First-principles data

crystal  symmetry  theory  result
orthorhombic In2AlBSb4  Amm2  TPSS  unit cell volume 472.0 Å³; number of formula units Z 2
wurtzite AlN  P63mc  r2SCAN+D3(BJ)-ATM  unit cell volume 41.33 Å³; number of atoms in the cell 4; volume per atom 10.33 Å³
hexagonal RaS  P63/mmc  PBEsol  unit cell volume (Z = 2) 135.9 Å³
spinel MgIn2O4  Fd-3m  SevenNet-l3i5 (machine-learned potential)  unit cell volume 743.9 Å³; number of atoms in the cell 56
orthorhombic Sc37Si30S7  Immm  r2SCAN  unit cell volume (148 atoms) 2689 Å³
tetragonal BaHoFe2O5  P4/mmm  r2SCAN  unit cell volume 113.2 Å³; number of atoms in the cell 9
trigonal NaLa2S3  P-3m1  r2SCAN  unit cell volume 152.8 Å³; number of atoms in the cell 6
orthorhombic BiPO4  Cmcm  LDA  unit cell volume 313.8 Å³; number of atoms in the cell 24
tetragonal BaSnCl4  P4/mmm  AM05  unit cell volume (Z = 1) 178.7 Å³
cubic Ba2IrNiO6  Fm-3m  HSE06  unit cell volume 518.7 Å³; number of formula units Z 4; volume per atom 12.97 Å³
rhombohedral GaAlO3  R32  r2SCAN  unit cell volume (hexagonal axes) 272.0 Å³; number of formula units Z 6
Nb4Mn2Ge  Cmmm  r2SCAN  unit cell volume (14 atoms) 224.6 Å³
monoclinic GaPSeS3  P21/c  r2SCAN+rVV10  unit cell volume (24 atoms) 579.8 Å³
tetragonal CdAt2  P42/nmc  r2SCAN+D3(BJ)  unit cell volume (Z = 2) 265.2 Å³; volume per atom 44.20 Å³
rhombohedral RbIrF6  R-3m  r2SCAN  unit cell volume (hexagonal axes) 392.2 Å³; number of atoms in the cell 24
kesterite CdAg2SnS4  -  r2SCAN+rVV10  unit cell volume (16 atoms) 387.5 Å³
CsAlSe2  C2/c  r2SCAN+rVV10  unit cell volume (16 atoms) 532.3 Å³
InGaO2  R-3m  r2SCAN  unit cell volume (hexagonal axes) 151.9 Å³; number of atoms in the cell 12
trigonal MgZrIrGa  P-3  r2SCAN  unit cell volume (Z = 6) 451.7 Å³; volume per atom 18.82 Å³
tetragonal Mg2Ni2H  P4/mmm  r2SCAN  unit cell volume 57.70 Å³; number of atoms in the cell 5
orthorhombic Sr3Mg2Ga9  Immm  r2SCAN  unit cell volume (28 atoms) 604.2 Å³; volume per atom 21.58 Å³
orthorhombic Sn3Ge3N8  Imm2  MACE-MPA-0 (machine-learned potential)  unit cell volume 331.8 Å³; number of formula units Z 2
hexagonal Zr6NiGa2  P-62m  HSE12s  unit cell volume (9 atoms) 179.9 Å³; volume per atom 19.99 Å³
orthorhombic BaCa2Sn  Cmcm  r2SCAN  unit cell volume (Z = 4) 640.4 Å³